Computed values

SrScCuS₃ in Cmcm, orthorhombic | AM05 | unit-cell volume (Z = 4) 469.6 Å³